Computed values

Task: estimate the PBEsol+D3(BJ) result for In4Al2PSb5 (P3m1).
Answer: cell volume (Z = 1) 362.1 Å³ and volume per atom 30.17 Å³

Q: What does r2SCAN+rVV10 give for NaBrCl3 (P1)?
A: The unit-cell volume (10 atoms) is 274.6 Å³.

Task: estimate the DFT (LDA) result for ordered Sn0.875Ge0.125 (P-43m).
Answer: unit cell volume (8 atoms) 261.4 Å³

Q: What does PET-MAD-S 1.6 (machine-learned potential) give for CsTlTiBr6 (P3m1)?
A: The unit cell volume (Z = 1) is 302.1 Å³ and the volume per atom is 33.56 Å³.

Q: What does MACE-MPA-0+D3(BJ) (machine-learned potential) give for HfGeO4 (F-43m)?
A: The volume of the unit cell (Z = 4) is 609.8 Å³ and the volume per atom is 25.41 Å³.

Task: estimate the DFT-r2SCAN result for CeIrGe (I41md).
Answer: volume of the unit cell 259.9 Å³, number of atoms in the cell 12 and volume per atom 21.66 Å³

Q: What does DFT-PBEsol give for AgAl (Pm-3m)?
A: The unit cell volume (Z = 1) is 32.43 Å³ and the volume per atom is 16.21 Å³.

Task: estimate the r2SCAN+U result for Co2InAlO6 (C2).
Answer: unit-cell volume 207.8 Å³ and number of formula units Z 2

Q: What does TM give for LaNbO4 (Cmc21)?
A: The volume of the unit cell (24 atoms) is 325.0 Å³.

Q: What does PET-OMAD-S (machine-learned potential) give for Zn2InSn2 (I4/mmm)?
A: The unit cell volume (Z = 2) is 226.5 Å³.

Task: estimate the DFT-HSE06 result for SrMoS3 (Pm-3m).
Answer: unit cell volume 105.7 Å³ and number of atoms in the cell 5

Task: estimate the PET-MAD-S 1.6 (machine-learned potential) result for Tl5BiTe4 (C2/m).
Answer: unit cell volume 739.9 Å³, number of formula units Z 2 and volume per atom 37.00 Å³

Q: What does DFT-r2SCAN give for Sr2Zn3As2O2 (I4/mmm)?
A: The cell volume V (Z = 2) is 316.0 Å³.

Task: estimate the r2SCAN+rVV10 result for rhombohedral Bi2Se3 (R-3m).
Answer: volume of the unit cell (hexagonal axes, Z = 3) 437.6 Å³

Q: What does LAK give for L12 YbIn3?
A: The volume of the unit cell (Z = 1) is 103.9 Å³.

Task: estimate the PET-MAD-S 1.6 (machine-learned potential) result for Ba2RuRhSi2 (P-4m2).
Answer: volume of the unit cell (6 atoms) 154.3 Å³ and volume per atom 25.71 Å³